compound & space group & functional & result \\
\hline
AgGeSb$_{2}$ & P2$_{1}$/m, #11 & r2SCAN+rVV10 & unit cell volume (Z = 12) 1244 Å³ \\
Tl2CdSnSe4 & I-42m & OFR2 & unit cell volume (Z = 2) 440.6 Å³; volume per atom 27.54 Å³ \\
LuAlO3 & R-3c & DFT-PBEsol & unit cell volume (hexagonal axes, Z = 6) 296.3 Å³ \\
potassium gallium fluoride KGaF$_{4}$ & I-4m2, #119 & DFT-PBEsol & unit cell volume 191.1 Å³; number of formula units Z 2; volume per atom 15.92 Å³ \\
tantalum nitride Ta$_{2}$N & I4$_{1}$/amd, #141 & PET-MAD-S 1.6 (machine-learned potential) & unit cell volume (12 atoms) 160.3 Å³; volume per atom 13.36 Å³ \\
Mo$_{2}$Ta$_{4}$Hf$_{26}$C$_{19}$N$_{13}$ & P4/mmm, #123 & DFT (r2SCAN) & unit cell volume 757.8 Å³; number of atoms in the cell 64; volume per atom 11.84 Å³ \\
TaWCo$_{3}$Cu intermetallic & R3m, #160 & DFT-PBE & unit cell volume (hexagonal axes, 18 atoms) 226.7 Å³ \\
Ni$_{4}$HCl & P2/m, #10 & revPBE & unit cell volume 77.09 Å³; number of atoms in the cell 6 \\
scandium zirconium germanide ScZr$_{3}$Ge$_{2}$ & P-4m2, #115 & DFT (r2SCAN) & unit cell volume (6 atoms) 120.5 Å³ \\
CaPtGa & Pnma & DFT (r2SCAN) & unit cell volume 237.4 Å³; number of formula units Z 4 \\
C$_{16}$H$_{16}$Cl$_{2}$N$_{2}$O$_{3}$ & P-1, #2 & r2SCAN+rVV10 & unit cell volume 769.9 Å³; number of formula units Z 2 \\
Al$_{3}$Ga$_{4}$PAs$_{6}$ & R3m, #160 & MACE-MPA-0 (machine-learned potential) & unit cell volume (hexagonal axes, Z = 3) 970.7 Å³ \\